[r2SCAN] MgNi3B (Pm-3m, #221): Bader partial charge averaged over Mg sites = 1.61 e, Bader partial charge averaged over Ni sites = -0.39 e, Bader partial charge averaged over B sites = -0.44 e
[r2SCAN] ordered In0.4Ga0.4Al0.2 (P4/mbm, #127): Bader partial charge averaged over In sites = 0.18 e, Bader partial charge averaged over Ga sites = -0.48 e, Bader partial charge averaged over Al sites = 0.59 e
[r2SCAN] K3LaGe2O7 (P63/mmc): Bader partial charge averaged over K sites = 0.87 e, Bader partial charge averaged over La sites = 2.20 e, Bader partial charge averaged over Ge sites = 2.45 e, Bader partial charge averaged over O sites = -1.39 e
[r²SCAN+rVV10] KRaPS4 (Pnma, #62): Bader partial charge averaged over K sites = 0.86 e, Bader partial charge averaged over Ra sites = 1.55 e, Bader partial charge averaged over P sites = 1.57 e, Bader partial charge averaged over S sites = -0.99 e
[r2SCAN] NaZnPO4 (P21/c): Bader partial charge averaged over Na sites = 0.90 e, Bader partial charge averaged over Zn sites = 1.40 e, Bader partial charge averaged over P sites = 3.87 e, Bader partial charge averaged over O sites = -1.54 e
[r2SCAN] rubidium beryllium fluoroborate (RbBe2(BO3)F2) (R32, #155): Bader partial charge averaged over Rb sites = 0.92 e, Bader partial charge averaged over Be sites = 1.77 e, Bader partial charge averaged over B sites = 2.42 e, Bader partial charge averaged over O sites = -1.69 e, Bader partial charge averaged over F sites = -0.90 e
[r2SCAN] La8Cu2In (C2/m): Bader partial charge averaged over La sites = 0.63 e, Bader partial charge averaged over Cu sites = -1.65 e, Bader partial charge averaged over In sites = -1.74 e
[r2SCAN] YPt2In (P2_1/m, #11): Bader partial charge averaged over Y sites = 1.82 e, Bader partial charge averaged over Pt sites = -1.24 e, Bader partial charge averaged over In sites = 0.66 e
[r²SCAN+U] MnCr3O8 (Cmc21): Bader partial charge averaged over Mn sites = 2.02 e, Bader partial charge averaged over Cr sites = 2.05 e, Bader partial charge averaged over O sites = -1.02 e
[r2SCAN] LaPt2Zn (Pmmn, #59): Bader partial charge averaged over La sites = 1.67 e, Bader partial charge averaged over Pt sites = -1.05 e, Bader partial charge averaged over Zn sites = 0.43 e
[r2SCAN] Rb3Ag2HP4O14 (P-1, #2): Bader partial charge averaged over Rb sites = 0.90 e, Bader partial charge averaged over Ag sites = 1.11 e, Bader partial charge averaged over H sites = 0.67 e, Bader partial charge averaged over P sites = 3.85 e, Bader partial charge averaged over O sites = -1.50 e
[r2SCAN] La3RuRh (P2_1/c, #14): Bader partial charge averaged over La sites = 1.07 e, Bader partial charge averaged over Ru sites = -1.52 e, Bader partial charge averaged over Rh sites = -1.70 e
[r2SCAN] SmPtGe (Pnma, #62): Bader partial charge averaged over Sm sites = 1.64 e, Bader partial charge averaged over Pt sites = -1.41 e, Bader partial charge averaged over Ge sites = -0.23 e
[r2SCAN] Hf4Ni3Cu (Pmm2, #25): Bader partial charge averaged over Hf sites = 1.48 e, Bader partial charge averaged over Ni sites = -1.51 e, Bader partial charge averaged over Cu sites = -1.38 e
[r2SCAN] Nb2Au3 (I4/mmm, #139): Bader partial charge averaged over Nb sites = 1.09 e, Bader partial charge averaged over Au sites = -0.72 e
[r2SCAN] CuNi3Sn2S8 (Imm2, #44): Bader partial charge averaged over Cu sites = 0.61 e, Bader partial charge averaged over Ni sites = 0.80 e, Bader partial charge averaged over Sn sites = 1.67 e, Bader partial charge averaged over S sites = -0.80 e
[r2SCAN] RaBe2N2 (I4/mcm, #140): Bader partial charge averaged over Ra sites = 1.44 e, Bader partial charge averaged over Be sites = 1.69 e, Bader partial charge averaged over N sites = -2.41 e
[r2SCAN] PdAg5Au4 (P4/mmm, #123): Bader partial charge averaged over Pd sites = -0.16 e, Bader partial charge averaged over Ag sites = 0.20 e, Bader partial charge averaged over Au sites = -0.21 e
[r2SCAN] La3Cu4Si4 (Immm, #71): Bader partial charge averaged over La sites = 1.52 e, Bader partial charge averaged over Cu sites = -0.44 e, Bader partial charge averaged over Si sites = -0.69 e
[r2SCAN] La2NbRh4As3 (P-4m2): Bader partial charge averaged over La sites = 1.55 e, Bader partial charge averaged over Nb sites = 1.06 e, Bader partial charge averaged over Rh sites = -0.68 e, Bader partial charge averaged over As sites = -0.48 e
[r²SCAN+rVV10] K2LiLaBr6 (P21/c): Bader partial charge averaged over K sites = 0.85 e, Bader partial charge averaged over Li sites = 0.92 e, Bader partial charge averaged over La sites = 2.00 e, Bader partial charge averaged over Br sites = -0.77 e
[r²SCAN+rVV10] K2Ga2As3 (P2_1/c, #14): Bader partial charge averaged over K sites = 0.77 e, Bader partial charge averaged over Ga sites = 0.65 e, Bader partial charge averaged over As sites = -0.94 e
[r2SCAN] Ag6Zn3Ga2 (P-1): Bader partial charge averaged over Ag sites = -0.15 e, Bader partial charge averaged over Zn sites = 0.23 e, Bader partial charge averaged over Ga sites = 0.11 e
[r2SCAN] Sc4Pd5Pt4 (I4/m, #87): Bader partial charge averaged over Sc sites = 1.66 e, Bader partial charge averaged over Pd sites = -0.59 e, Bader partial charge averaged over Pt sites = -0.91 e